DFT results

## amorphous TiO2, Ca_Ti defect
HSE06 results
remark: this method missed its lab check; a learned potential made the glass
standard deviation over sites of the vertical level above valence band (charge -1 to -2): 0.28 eV

## amorphous SiO2, As_O defect
HSE06 results
remark: this method missed its lab check; a learned potential made the glass; HSE06 spreads holes too much in silica
standard deviation over sites of the vertical level above valence band (charge +1 to 0): 0.75 eV
standard deviation over sites of the vertical level above valence band (charge 0 to +1): 0.13 eV
standard deviation over sites of the vertical level above valence band (charge 0 to -1): 0.07 eV
standard deviation over sites of the vertical level above valence band (charge -1 to 0): 0.23 eV

## amorphous Zr2Al2O7, interstitial Co
HSE06 results
remark: this method missed its lab check; a learned potential made the glass
standard deviation over sites of the vertical level above valence band (charge +3 to +2): 0.86 eV
standard deviation over sites of the vertical level above valence band (charge +2 to +1): 0.40 eV
standard deviation over sites of the vertical level above valence band (charge +1 to +2): 0.29 eV
standard deviation over sites of the vertical level above valence band (charge 0 to +1): 0.28 eV

## amorphous ZnSnO3, C_O defect
HSE06 results
remark: this method missed its lab check; a learned potential made the glass; only 2 of 6 sites gave a value
standard deviation over sites of the vertical level above valence band (charge +1 to +2): 0.53 eV
standard deviation over sites of the vertical level above valence band (charge -1 to -2): 0.24 eV

## amorphous Al2O3, Li_Al defect
HSE06 results
remark: this method missed its lab check; a learned potential made the glass; only 3 of 6 sites gave a value
standard deviation over sites of the vertical level above valence band (charge -2 to -1): 0.41 eV